Calculated properties

W3Re (Immm), +1.6% uniaxial strain along [010], other dimensions held
functional: PET-OMat-S (machine-learned potential)
energy relative to the unstrained cell: 6.111 meV/atom
uniaxial stress, positive in tension: 7.520 GPa

NiN2H6Cl2 (Imm2)
functional: r²SCAN+rVV10
formation energy: -0.63 eV per atom

MgZnO2 (P3m1), -1% biaxial strain in the (10-10) plane
functional: r2SCAN
static dielectric constant: 15.0

rock-salt LiCl (Fm-3m), +1.2% biaxial strain in the (001) plane
functional: PBEsol
remark: doubtful
hole mass (harmonic mean over directions): 1.109 m_e

Zn2CuNi (Pmmm), (110) surface, 8.3 Å thick film
functional: r2SCAN
remark: doubtful: it includes the strain energy of another functional's geometry
surface energy: 1.39 J/m²

PdCa2H4 (I4/mmm)
functional: r²SCAN+rVV10, from the Fermi surface
mean plasma frequency: 3.43 eV

GaCu2BSe4 (I-4)
functional: HSE06
calculated band gap: 2.12 eV

ScInAg2O4 (P-3m1)
functional: PET-MAD-S 1.6 (machine-learned potential)
volume: 14.3 Å³ per atom

LiMgBN2 (I-4m2)
functional: r²SCANh
volume: 12.5 Å³ per atom

RbB2F7 (C2)
functional: r²SCAN+rVV10
remark: without LO-TO splitting
highest zone-center phonon: 1231 cm⁻¹

In3Ga3Sb2As4 (Cm), (010) surface, 12.8 Å film
functional: LDA
surface ionization energy: 4.70 eV

Sc2BI2 (R-3m)
functional: optB86b-vdW
formation energy: -0.79 eV per atom

Tl3Pa (Pm-3m)
functional: r2SCAN
density: 13.13 g/cm³
energy above competing phases: -1 meV/atom
states at Fermi level: 1.14 per eV per atom

ZnBaF4 (Cmc2_1)
functional: HSE06
magnetic moment: 0.00 μB per atom

Bi3SbS4Br4 (Pm)
functional: PET-OMat-S+D3(BJ) (machine-learned potential)
formation energy: -0.73 eV per atom

Au2Pt3Ca5 (P4/mmm)
functional: r2SCAN
calculated band gap: 0.00 eV